Calculated properties

[r2SCAN] FrSc(SeO₄)₂ (space group P-3): unit-cell volume (Z = 1) = 219.4 Å³, volume per atom = 18.28 Å³
[LDA] GaBNAs (space group P-6m2): cell volume V = 64.71 Å³, number of formula units Z = 1